PBEsol run on InBr in Pm-3m, cubic finished: conventional cell volume = 59.42 Å³, number of atoms in the cell = 2, volume per atom = 29.71 Å³
r2SCAN run on Ba2Al2Te5 in Aea2, orthorhombic finished: conventional cell volume (36 atoms) = 1373 Å³, volume per atom = 38.15 Å³
r2SCAN run on La16Au24Al7I in Cm, monoclinic finished: conventional cell volume (96 atoms) = 2342 Å³
r2SCAN run on AgAlS2 in P3m1, trigonal finished: conventional cell volume (4 atoms) = 73.40 Å³, volume per atom = 18.35 Å³
PBEsol run on HgInN3O6 in R3, rhombohedral finished: conventional cell volume (hexagonal axes, Z = 3) = 489.1 Å³, volume per atom = 14.82 Å³
MACE-MPA-0 (machine-learned potential) run on Fe5Co in P2/m, monoclinic finished: conventional cell volume = 70.86 Å³, number of formula units Z = 1
PBEsol run on PbB2Te4 in I422, tetragonal finished: conventional cell volume (Z = 2) = 370.4 Å³
r²SCAN+rVV10 run on Na2CaZn3As4 in P2_1/m, monoclinic finished: conventional cell volume = 403.6 Å³, number of formula units Z = 2